{"formula": "zinc-blende InP", "sg": "F-43m", "case": "+1.5% biaxial strain in the (001) plane, other dimensions held", "xc": "GFN1-xTB (tight binding)", "energy relative to the unstrained structure [meV/atom]": 5.284, "average in-plane stress (tensile positive) [GPa]": 2.040}
{"formula": "AlAgS2", "sg": "P3m1", "case": "uniaxial strain ε = -0.75% along [0001]", "xc": "r2SCAN", "energy relative to the unstrained structure [meV/atom]": 0.535, "longitudinal stress in uniaxial tension (+) or compression (−) [GPa]": -1.220}
{"formula": "MgGeN2", "sg": "R3m", "case": "(0001)-plane biaxial strain: -0.75%", "xc": "optB88-vdW", "energy relative to the unstrained structure [meV/atom]": 1.225, "average in-plane stress (tensile positive) [GPa]": -2.266}
{"formula": "WNbSi4", "sg": "Amm2", "case": "(010)-plane biaxial strain: +2.4%", "xc": "PBEsol", "remark": "doubtful", "energy relative to the unstrained structure [meV/atom]": 14.12}
{"formula": "rutile GeO2", "sg": "P42/mnm", "case": "(001)-plane biaxial strain: +1.5%", "xc": "PBE+D3(BJ)", "energy relative to the unstrained structure [meV/atom]": 4.176, "average in-plane stress (tensile positive) [GPa]": 4.427}
{"formula": "ordered Hg0.25Cd0.75S0.5Se0.5", "sg": "P3m1", "case": "(0001)-plane biaxial strain: +3%", "xc": "PBE", "energy relative to the unstrained structure [meV/atom]": 12.59, "average in-plane stress (tensile positive) [GPa]": 2.344}
{"formula": "ZrGe2SiO8", "sg": "C2", "case": "(001)-plane biaxial strain: +1.5%", "xc": "PBEsol", "energy relative to the unstrained structure [meV/atom]": 0.007, "average in-plane stress (tensile positive) [GPa]": 0.362}
{"formula": "RbN3", "sg": "P4/mmm", "case": "+1.5% biaxial strain in the (100) plane", "xc": "PET-MAD-S 1.6 (machine-learned potential)", "energy relative to the unstrained structure [meV/atom]": 1.603, "average in-plane stress (tensile positive) [GPa]": 0.819}
{"formula": "ordered Mg0.25Cd0.25Zn0.5O", "sg": "Amm2", "case": "(001)-plane biaxial strain: -2.4%", "xc": "MACE-MPA-0+D3(BJ) (machine-learned potential)", "energy relative to the unstrained structure [meV/atom]": 7.987, "average in-plane stress (tensile positive) [GPa]": -4.004}
{"formula": "GaBPSb", "sg": "P3m1", "case": "uniaxial strain ε = -3% along [0001]", "xc": "PBE", "energy relative to the unstrained structure [meV/atom]": 12.69, "longitudinal stress in uniaxial tension (+) or compression (−) [GPa]": -6.931}
{"formula": "Sc2GeHfO7", "sg": "Cm", "case": "(001)-plane biaxial strain: +2%", "xc": "r2SCAN", "energy relative to the unstrained structure [meV/atom]": 7.198, "average in-plane stress (tensile positive) [GPa]": 4.444}
{"formula": "α-Sn", "sg": "Fd-3m", "case": "(001)-plane biaxial strain: +0.5%", "xc": "PET-OMAD-S (machine-learned potential)", "energy relative to the unstrained structure [meV/atom]": 0.292, "average in-plane stress (tensile positive) [GPa]": 0.277}